First-principles data

monoclinic Sr₂CuGa (No. 11) was studied in r2SCAN meta-GGA, where its 4d-projected local density of states at the Fermi level per eV per strontium atom equals 0.44, its 3d-projected local density of states at the Fermi level per eV per copper atom equals 0.077, its 4s-projected local density of states at the Fermi level per eV per gallium atom equals 0.016 and its 4p-projected local density of states at the Fermi level per eV per gallium atom equals 0.74.
tetragonal CaRh₄Sb₂ (No. 136) was studied in r2SCAN meta-GGA, where its 3d-projected local density of states at the Fermi level per eV per calcium atom equals 0.20, its 4d-projected local density of states at the Fermi level per eV per rhodium atom equals 0.79, its 5s-projected local density of states at the Fermi level per eV per antimony atom equals 0.052 and its 5p-projected local density of states at the Fermi level per eV per antimony atom equals 0.23.